Simulation summary

- cubic calcium metasilicate perovskite (space group Pm-3m): AM05 volume of the unit cell 45.89 Å³, number of formula units Z 1
- ZnHg4S4Se (space group P1): Stillinger-Weber (force field) unit cell volume 246.1 Å³, number of formula units Z 1
- yttrium chloride (space group Pmmn): SevenNet-l3i5 (machine-learned potential) cell volume V 267.5 Å³, number of atoms in the cell 8
- Ca3Cu6Ga5 (space group Immm): r²SCAN cell volume 473.2 Å³, number of formula units Z 2, volume per atom 16.90 Å³